DFT results

We ran r2SCAN on Pb substituting for Fe (next to 8 Fe) in Fe11Si5 in Pm-3m (1 in 22) and found that its lattice parameter a is 5.587 Å, its mean dopant-site bond length (CN = 8) is 2.502 Å and its relative change in mean atomic volume is 2.790 %.
When Hf$_8$C$_4$ON$_3$ in R-3m is calculated with r2SCAN, the Hf 5d orbital occupancy per atom is 2.5, the occupied Hf 5d band centre relative to E$_F$ is -4.42 eV, the C 2p orbital occupancy per atom is 3.4, the occupied C 2p band centre relative to E$_F$ is -3.96 eV, the O 2p orbital occupancy per atom is 4.9 and the occupied O 2p band centre relative to E$_F$ is -7.13 eV.
When CeAu2Cl6 in C2/c is calculated with r²SCAN+rVV10, the total magnetic moment per atom is 0.0 Bohr magnetons per atom.
We ran r2SCAN on Co$_2$CrGe in P4/mmm and found that its electric field gradient V$_{zz}$ at Co is 3.81 ×10²¹ V/m², its asymmetry parameter η of the Co EFG tensor is 0.39, its magnitude of C$_Q$(Co) is 38.7 MHz, its max. NQR freq. (Co) is 8.16 MHz, its electric field gradient V$_{zz}$ at Cr is -1.43 ×10²¹ V/m² and its asymmetry parameter η of the Cr EFG tensor is 0.00.
When CuAlSe$_2$(101) on top of hexagonal CdSe(11-20) is calculated with r²SCAN+rVV10 with HSE06 band edges, the valence band step from the substrate to the film is 0.386 eV and the conduction band step from the substrate to the film is 1.24 eV.
We ran r2SCAN on KMo$_3$Si$_2$O$_9$ in Ama2 (remark: the magnetic order is undecided) and found that its maximum local magnetic moment is 1.01 Bohr magnetons, its saturation magnetization is 0.00 T and its energy by which FM order is favored over the best competing order is -364 meV per magnetic atom.
We ran r2SCAN on Zr$_9$Mo$_4$B in P6$_3$/mmc and found that its B$_0$ is 136 GPa.
When CdCr2PaO8 in I-4m2 is calculated with HSE06, the calculated band gap is 1.9 eV.
We ran rVV10 on CaSr$_2$Br$_6$ in R-3m and found that its lowest optical phonon frequency at Γ (imaginary shown as negative) is 20.30 cm^-1.
When VB(010)/Mg(10-10) is calculated with r²SCAN+rVV10, the ideal work of separation is 2.82 J m⁻², the smallest cross-interface atomic separation is 2.48 Å and the ΔΦ (film relative to the substrate) is 0.325 eV.
We ran r²SCAN+rVV10 on the (110) surface of MgC2 in P42/mnm (5.5 Å film) and found that its surface energy γ is 0.9 J m⁻².
We ran r²SCAN+rVV10 on C$_9$H$_{16}$DyNaO$_9$ in P-1 and found that its valence band DOS mass is 14 m_0, its effective density of states in the valence band at 300 K is 1.3e+21 cm^-3 and its splitting of the top two valence bands is 0.00 eV.
We ran r2SCAN on Pd$_8$Cu$_2$Se in Immm and found that its avg. Im ε$_{inter}$ for λ from 800 to 2500 nm is 52.
We ran r²SCAN shifted to the HSE06 gap on YAlCO in P6$_3$mc and found that its calculated onset–gap separation (E$_{onset}$ − E$_{gap}$) is 0.92 eV, its energy at which direct absorption first reaches 10 per micrometre is 3.49 eV, its α$_{dir}$(589 nm) is 0.00 per μm and its photovoltaic efficiency limit of a 0.5 μm film from direct optical transitions is 2.0 %.
When Cs$_2$SbF$_6$ in Fm-3m is calculated with PBEsol, the polycrystalline P-wave velocity is 2.211 km/s, the transverse sound velocity v$_t$ of the polycrystalline aggregate is 1.104 km/s and the Debye temperature from elastic constants is 132.4 K.
When rubidium replacing strontium in Sr$_4$Bi$_2$O in I4mm is calculated with a hydrogen-like model (on r²SCAN+rVV10's band mass) (remark: a hydrogen-like estimate), the acceptor charge transition level referenced to the VBM is 0.01 eV and the trap depth of the deepest defect level, relative to the nearest band edge is 0.01 eV.
We ran r2SCAN on LaInF6 in Fm-3m and found that its centre of the most intense infrared absorption band is 459 cm^-1, its absolute infrared intensity of the most intense band is 1882 km/mol, its sum of infrared (IR) band intensities is 2498 km/mol and its maximum polar-mode LO frequency ω$_{LO}$ is 563 cm^-1.
We ran rev-vdW-DF2 on In$_2$AlGa$_3$Se$_6$ in P1 (ordered, space group Cm) and found that its lattice parameter a is 3.873 Å, its length of lattice vector b is 8.617 Å, its cell length c is 10.12 Å, its ρ is 4.898 g/cm^3 and its mean nearest-neighbour distance is 2.496 Å.
We ran HSE06 on thallium replacing aluminum in Al$_2$O$_3$ glass (site-to-site average) (remark: this method missed its lab check; a learned potential made the glass; only 1 of 6 sites gave a value) and found that its vertical (Franck–Condon) 0 → +1 transition level above the VBM is -0.47 eV and its vertical (Franck–Condon) 0 → +1 transition level below the CBM is 5.91 eV.
When Ba$_8$Pt$_5$ in Amm2 is calculated with r2SCAN, the total DOS at the Fermi energy calculated with SOC is 0.47 per eV per atom.
We ran r2SCAN on Hf$_4$BiAs$_2$P in P-6m2 and found that its formation energy per atom is -1.0 eV atom⁻¹.
We ran r2SCAN on FeGa$_2$SeS$_3$ in P1 and found that its m*$_{DOS}$ (electrons) is 3.4 m_0, its effective DOS N$_c$ (T = 300 K) is 1.6e+20 cm^-3, its energy offset of the next same-spin conduction band is 0.49 eV, its effective mass of a hole (m*$_h$) is 5.4 m_0, its valence band DOS mass is 7.4 m_0 and its effective density of states in the valence band at 300 K is 5.1e+20 cm^-3.
When Ba$_3$Sn$_9$Bi$_2$ in Immm is calculated with r2SCAN, the Fermi-level DOS projected onto Ba 5d orbitals (per eV per Ba atom) is 0.30, the Fermi-level DOS projected onto Sn 5s orbitals (per eV per Sn atom) is 0.082, the Fermi-level DOS projected onto Sn 5p orbitals (per eV per Sn atom) is 0.37, the Fermi-level DOS projected onto Bi 6s orbitals (per eV per Bi atom) is 0.027 and the Fermi-level DOS projected onto Bi 6p orbitals (per eV per Bi atom) is 0.39.
When Eu(NO3)(OH)2 in P21 is calculated with r²SCAN+rVV10, the total magnetic moment per atom is 0.0 Bohr magnetons per atom.
When La$_2$OsAgC in P4/mmm is calculated with r2SCAN, the electric field gradient V$_{zz}$ at C is -4.29 ×10²¹ V/m² and the asymmetry parameter η of the C EFG tensor is 0.00.
We ran r2SCAN on CuAl$_2$S$_4$ in Fd-3m and found that its interband part of Im ε(ω) at a photon energy of 3 eV is 0.42 and its interband part of Im ε(ω) at a photon energy of 5 eV is 2.1.
When Ca3Y2ScTe6 in C2/m is calculated with r²SCAN+rVV10, the perceptual lightness L* is 44, the a* value is 0.00, the b* is -16 and the CIELAB chroma C* is 16.
We ran GW (G0W0@HSE06) on Cu$_2$MnCl$_4$ in I-4 and found that its calculated band gap is 3.7 eV.
We ran r2SCAN on Fe$_6$NiRh in Cmmm and found that its width of the hyperbolic region is 0.00 eV and its avg. Im ε$_{inter}$ for λ from 800 to 2500 nm is 36.
We ran Boltzmann equation in PET-MAD, on a structure that the potential relaxed and DFT didn't on matlockite-type barium fluorobromide (temperature: 300, grain: 20) and found that its ratio of coherences' conductivity κ$_C$ to total lattice thermal conductivity at 300 K (Boltzmann equation, machine-learned force field) is 5.15 %, its four-phonon scattering rate normalized to the total rate for heat-carrying phonons at 300 K (BTE with MLP force constants) is 15.7 %, its MFP below which phonons contribute 50% of κ$_{lat}$ at 300 K (ML potential, BTE) is 10.8 nm, its aa component of the lattice thermal conductivity tensor at 300 K (phonon Boltzmann equation, ML interatomic potential) is 2.50 W/mK, its κ$_L$ along b at 300 K (BTE, MLIP) is 2.50 W/mK and its c-axis κ$_{lat}$ at 300 K from Boltzmann transport with a machine-learned force field is 1.55 W/mK.
We ran HSE06 + SOC on half-Heusler LiAlGe and found that its intrinsic electrical conductivity divided by the relaxation time at 300 K is 0.0025 ×10¹⁸ per Ω m s, its intrinsic electrical conductivity divided by the relaxation time at 600 K is 0.23 ×10¹⁸ per Ω m s and its intrinsic electrical conductivity divided by the relaxation time at 900 K is 1.3 ×10¹⁸ per Ω m s.
When Ti$_4$NbGa$_3$ in I4/mmm is calculated with r2SCAN, the elastic modulus c$_{11}$ is 229 GPa, the elastic modulus c$_{12}$ is 43.7 GPa, the elastic modulus c$_{13}$ is 122 GPa, the elastic modulus c$_{33}$ is 166 GPa, the elastic modulus c$_{44}$ is 104 GPa and the elastic modulus c$_{66}$ is 38.4 GPa.